Mn₂MoO₅ [I4₁/amd, No. 141], transition: Néel by HSE06 fit to orders -> Curie-Weiss temperature by the fit to orders in HSE06 -263 K
alpha-iron(III) oxyhydroxide by r2SCAN+U -> shear modulus 70.8 GPa, Young's modulus 178 GPa, Poisson ratio 0.26, density 4.23 g/cm³, hydrostatic bulk modulus 119 GPa, universal anisotropy index 0.23 [experiment: density = 4.26 g/cm³ (α, goethite), bulk modulus = 120 GPa (goethite, 298 K, second-order Birch-Murnaghan fit, K' fixed at 4, diamond anvil cell XRD)]
K₅CoPoO₂ [P4/mmm, No. 123] by r2SCAN+rVV10 -> mean spins with what they induce (Co) 2 μB
K₃Cu₃P₂ [R3̄m, No. 166], at 1 GPa by PET-OMat-S+D3(BJ) (machine-learned potential) -> lowest optical phonon at the zone centre (negative if imaginary) 92.77 cm⁻¹
Na4Pt3TiO8 [C2/m], O vacancy, site 8j at 0.04 0.26 0.32, in the growth that favours it most by r2SCAN with HSE06 band edges (remark: further charges may be stable) -> formation energy with Fermi level at valence band top (charge 0) 1.55 eV
HfMoN2 [Pnma] by Boltzmann equation in r2SCAN (remark: without scattering by electrons; metallic, and in good metals electrons carry most of the heat; the lattice part leaves out scattering by electrons, so may be too high) -> ratio of the lattice thermal conductivity in r2SCAN at 300 K in the best direction to that in the worst 2.31, lattice thermal conductivity in r2SCAN at 300 K in the worst direction 9.58 W/(m K), mean lattice thermal conductivity at 300 K by the Boltzmann equation in r2SCAN 13.83 W/(m K)
RbIn2NpBr6 [R3] by r2SCAN+rVV10 -> distance to the next valence band of its spin 0.11 eV, distance to the valence top of the other spin 0.84 eV
BaCoV₂O₈ [P3̄, No. 147], at 600 K by r2SCAN+U -> lattice thermal conductivity (a) 1.9 W/(m K), lattice thermal conductivity (b) 1.9 W/(m K), lattice thermal conductivity (c) 1.2 W/(m K)